At the HSE03 level, Zr4Ta4SiGe3 (Amm2) shows a cell volume V of 443.0 Å³ and a number of atoms in the cell of 24.
At the MACE-MPA-0 (machine-learned potential) level, Ni (Fm-3m) shows a cell volume V of 43.66 Å³ and a number of atoms in the cell of 4.
At the MS2 level, NbMo (Pm-3m) shows a cell volume V (2 atoms) of 32.98 Å³.
According to SevenNet-0 (machine-learned potential), tetragonal WSi2 (I4/mmm) has a cell volume V (6 atoms) of 82.21 Å³ and a volume per atom of 13.70 Å³.